First-principles data

r2SCAN+rVV10 gives amorphous Si70Al30 oxide (remark: a learned potential made the glass) a lattice vibrational entropy at room temperature of 1.71 k_B per atom and a zero-point vibrational energy of 101 meV/atom.
DFT-r2SCAN gives CrTiSe3 [P21/m] a distance to the convex hull of 3 meV/atom, an atomization energy per atom of 4.25 eV/atom, an electronic DOS g(E<sub>F</sub>) of 0.20 per eV per atom, a γ<sub>band</sub> of 2.35 mJ/(mol K²) and a ρ of 5.37 g cm⁻³.
DFT-r2SCAN predicts that Sc2Rh2GaAl3 [Cm] has a distance to the convex hull of 74 meV/atom, an atomization energy per atom of 4.92 eV/atom, an electronic DOS g(E<sub>F</sub>) of 0.58 per eV per atom, a γ<sub>band</sub> of 11.04 mJ/(mol K²) and a ρ of 5.49 g cm⁻³.
DFT-r2SCAN gives As1 Ca1 Rh1 [P2<sub>1</sub>3] a distance to the convex hull of 53 meV/atom, an atomization energy per atom of 4.42 eV/atom, an electronic DOS g(E<sub>F</sub>) of 0.23 per eV per atom, a γ<sub>band</sub> of 1.59 mJ/(mol K²) and a ρ of 5.62 g cm⁻³.
PBEsol+DMFT gives a (100) surface slab of Cr1 P2 (about 7 Å thick, with Mo for the outermost Cr) a Sommerfeld coefficient of 2.871 mJ/(mol K²).
PBEsol+DMFT gives Ir1 V1 [I4<sub>1</sub>/amd] a Sommerfeld coefficient of 6.408 mJ/(mol K²).
PBEsol+DMFT predicts that Cu6 Ni2 Ru1 [Immm] has a Sommerfeld coefficient of 40.554 mJ/(mol K²).
r2SCAN+rVV10, quasi-harmonic to first order, at constant pressure, with the electrons' part, if any gives Al1 In1 O3 [P6<sub>3</sub>/mmc] a C<sub>p</sub>(300 K) from r2SCAN of 90.5 J/(mol K).